Compound & Symmetry & Method & Result \\
\hline
triclinic Pt$_{4}$Cu$_{2}$Ga & P1 & r2SCAN & Pt 5d PDOS per atom integrated over occupied states 9.0; mean energy of the filled platinum 5d states measured from the Fermi level -3.45 eV; Cu 3d PDOS per atom integrated over occupied states 9.7; mean energy of the filled copper 3d states measured from the Fermi level -2.58 eV; Ga 4s PDOS per atom integrated over occupied states 1.2; mean energy of the filled gallium 4s states measured from the Fermi level -7.75 eV \\
tetragonal LaScZrIr$_{2}$ & I$\bar{4}$m2 & r2SCAN & Zr 4d PDOS per atom integrated over occupied states 3.0; mean energy of the filled zirconium 4d states measured from the Fermi level -2.43 eV; Ir 5d PDOS per atom integrated over occupied states 8.0; mean energy of the filled iridium 5d states measured from the Fermi level -2.96 eV \\
monoclinic Cd$_{3}$Mn$_{5}$Cl$_{16}$ & Cm & r²SCAN+U & Cd 4d PDOS per atom integrated over occupied states 10; centre of gravity of the occupied Cd 4d states with respect to the top of the valence band -7.16 eV; Mn 3d PDOS per atom integrated over occupied states 5.2; centre of gravity of the occupied Mn 3d states with respect to the top of the valence band -2.70 eV; Cl 3p PDOS per atom integrated over occupied states 5.6; centre of gravity of the occupied Cl 3p states with respect to the top of the valence band -2.22 eV \\
monoclinic BaSb$_{2}$O$_{4}$ & C2/m & r²SCAN+rVV10 & Ba 5p PDOS per atom integrated over occupied states 5.9; centre of gravity of the occupied Ba 5p states with respect to the top of the valence band -10.43 eV; Sb 5s PDOS per atom integrated over occupied states 1.5; centre of gravity of the occupied Sb 5s states with respect to the top of the valence band -5.93 eV; Sb 5p PDOS per atom integrated over occupied states 1.6; centre of gravity of the occupied Sb 5p states with respect to the top of the valence band -2.93 eV \\
tetragonal YBi$_{2}$O$_{4}$F & P4/mmm & r2SCAN & Y 4d PDOS per atom integrated over occupied states 1.1; centre of gravity of the occupied Y 4d states with respect to the top of the valence band -2.87 eV; Bi 6s PDOS per atom integrated over occupied states 1.7; centre of gravity of the occupied Bi 6s states with respect to the top of the valence band -8.09 eV; Bi 6p PDOS per atom integrated over occupied states 1.4; centre of gravity of the occupied Bi 6p states with respect to the top of the valence band -3.31 eV \\
tetragonal Ti$_{4}$AlGe$_{7}$ & I$\bar{4}$m2 & r2SCAN & Ti 3d PDOS per atom integrated over occupied states 3.1; mean energy of the filled titanium 3d states measured from the Fermi level -1.98 eV; Al 3p PDOS per atom integrated over occupied states 2.1; mean energy of the filled aluminum 3p states measured from the Fermi level -4.67 eV; Ge 4s PDOS per atom integrated over occupied states 1.4; mean energy of the filled germanium 4s states measured from the Fermi level -8.95 eV \\
orthorhombic TiPt$_{2}$Ga$_{2}$ & Pmmn & r2SCAN & Ga 4p PDOS per atom integrated over occupied states 2.2; mean energy of the filled gallium 4p states measured from the Fermi level -3.77 eV \\
orthorhombic La$_{2}$Pd$_{6}$GaB & Pmmn & r2SCAN & La 5d PDOS per atom integrated over occupied states 1.9; mean energy of the filled lanthanum 5d states measured from the Fermi level -2.89 eV; La 4f PDOS per atom integrated over occupied states 0.2; mean energy of the filled lanthanum 4f states measured from the Fermi level -2.52 eV; Pd 4d PDOS per atom integrated over occupied states 9.2; mean energy of the filled palladium 4d states measured from the Fermi level -3.43 eV \\
triclinic C$_{16}$H$_{19}$BrN$_{2}$O & P$\bar{1}$ & r²SCAN+rVV10 & C 2p PDOS per atom integrated over occupied states 2.8; centre of gravity of the occupied C 2p states with respect to the top of the valence band -5.06 eV; H 1s PDOS per atom integrated over occupied states 0.7; centre of gravity of the occupied H 1s states with respect to the top of the valence band -5.31 eV; O 2p PDOS per atom integrated over occupied states 4.7; centre of gravity of the occupied O 2p states with respect to the top of the valence band -2.98 eV \\
orthorhombic RbKCd$_{2}$Cl$_{6}$ & Cmcm & r²SCAN+rVV10 & Cl 3p PDOS per atom integrated over occupied states 5.7; centre of gravity of the occupied Cl 3p states with respect to the top of the valence band -1.14 eV \\
orthorhombic La$_{6}$RhAg$_{5}$ & Cmmm & r2SCAN & Ag 4d PDOS per atom integrated over occupied states 9.7; mean energy of the filled silver 4d states measured from the Fermi level -5.08 eV \\
monoclinic LiCdPuO$_{5}$ & C2/c & r²SCAN+U & O 2p PDOS per atom integrated over occupied states 4.6; centre of gravity of the occupied O 2p states with respect to the top of the valence band -2.19 eV \\
cubic CaLaPdZn & F$\bar{4}$3m & r2SCAN & La 5d PDOS per atom integrated over occupied states 2.8; mean energy of the filled lanthanum 5d states measured from the Fermi level -1.75 eV; La 4f PDOS per atom integrated over occupied states 0.2; mean energy of the filled lanthanum 4f states measured from the Fermi level -1.69 eV; Pd 4d PDOS per atom integrated over occupied states 9.4; mean energy of the filled palladium 4d states measured from the Fermi level -2.93 eV \\
hexagonal V$_{4}$AgGaC$_{2}$ & P$\bar{6}$m2 & r2SCAN & Ga 4p PDOS per atom integrated over occupied states 2.3; mean energy of the filled gallium 4p states measured from the Fermi level -3.52 eV; C 2p PDOS per atom integrated over occupied states 3.3; mean energy of the filled carbon 2p states measured from the Fermi level -4.69 eV \\
Y4AuTe3 & Cmmm & r²SCAN+rVV10 & Y 4d PDOS per atom integrated over occupied states 2.2; mean energy of the filled yttrium 4d states measured from the Fermi level -2.73 eV; Au 5d PDOS per atom integrated over occupied states 9.5; mean energy of the filled gold 5d states measured from the Fermi level -5.15 eV; Te 5s PDOS per atom integrated over occupied states 1.6; mean energy of the filled tellurium 5s states measured from the Fermi level -12.44 eV \\
orthorhombic MnFe$_{6}$Si & Cmmm & r2SCAN & Mn 3d PDOS per atom integrated over occupied states 5.5; mean energy of the filled manganese 3d states measured from the Fermi level -3.82 eV; Fe 3d PDOS per atom integrated over occupied states 6.8; mean energy of the filled iron 3d states measured from the Fermi level -2.71 eV; Si 3p PDOS per atom integrated over occupied states 3.3; mean energy of the filled silicon 3p states measured from the Fermi level -4.84 eV \\